Calculated properties

According to PBE+D3(BJ), platinum diphosphide (P-3m1) has a unit cell volume (Z = 1) of 43.37 Å³ and a volume per atom of 14.46 Å³.

According to vdW-DF-cx, GeSb2Se4 (R-3m) has a unit-cell volume (hexagonal axes) of 528.1 Å³ and a number of formula units Z of 3.

At the r2SCAN+rVV10 level, beta-antimony tetroxide (C2/c) shows a conventional cell volume of 303.8 Å³, a number of atoms in the cell of 24 and a volume per atom of 12.66 Å³.

According to r2SCAN, potassium dithioferrate (I-4m2) has a conventional cell volume (Z = 2) of 179.9 Å³.

According to SevenNet-l3i5 (machine-learned potential), TiHfPb<sub>2</sub>O<sub>6</sub> (P4/mmm) has a unit cell volume of 134.3 Å³ and a number of formula units Z of 1.

According to PBE+D3(BJ), HgCdAsBr (P3m1) has a cell volume V of 127.2 Å³ and a number of atoms in the cell of 4.

At the r2SCAN level, L10 GaMn shows a unit cell volume of 28.24 Å³ and a number of atoms in the cell of 2.

At the r2SCAN level, Sc<sub>3</sub>Y (Cmcm) shows a volume of the conventional unit cell of 432.5 Å³ and a number of formula units Z of 4.

At the PET-OMat-S (machine-learned potential) level, Ni5In (Cmmm) shows a unit cell volume (Z = 2) of 146.5 Å³ and a volume per atom of 12.21 Å³.

According to PBEsol, CdSrF<sub>4</sub> (R-3m) has a unit cell volume (hexagonal axes) of 260.0 Å³, a number of atoms in the cell of 18 and a volume per atom of 14.45 Å³.

According to r2SCAN, ScBi5Ga2O2 (I4/mmm) has a unit cell volume of 481.8 Å³ and a number of atoms in the cell of 20.

According to r2SCAN, Cd<sub>2</sub>TeSe (P-4m2) has a unit-cell volume of 127.8 Å³ and a number of formula units Z of 1.

At the r2SCAN+U level, α-MnB<sub>2</sub>O<sub>4</sub> shows a conventional cell volume (Z = 8) of 466.5 Å³ and a volume per atom of 8.330 Å³.

According to optB86b-vdW, manganese bismuth telluride (R-3m) has a unit cell volume (hexagonal axes, Z = 3) of 660.9 Å³.

At the r2SCAN+U level, NiMg<sub>3</sub>LiO<sub>5</sub> (Cm) shows a conventional cell volume (Z = 2) of 177.4 Å³ and a volume per atom of 8.870 Å³.

According to PET-OMat-S (machine-learned potential), SrRhNiGa2 (I-4m2) has a unit-cell volume (Z = 2) of 190.6 Å³.